Calculated properties

We ran r2SCANh on Ag$_8$GaRh$_7$S$_{16}$ in C2/m, #12 and found that its unit cell volume (64 atoms) is 1238 Å³ and its volume per atom is 19.34 Å³. When Cs$_3$VS$_4$ in Cmc2$_1$, #36 is calculated with DFT-PBE, the unit cell volume is 1208 Å³ and the number of formula units Z is 4. When Zn$_6$S$_5$Te in P3m1, #156 is calculated with SevenNet-l3i5 (machine-learned potential), the unit cell volume (Z = 1) is 260.7 Å³ and the volume per atom is 21.72 Å³. When ScTi$_2$O$_5$ in Cmcm, #63 is calculated with DFT-r2SCAN, the unit cell volume (Z = 4) is 385.9 Å³.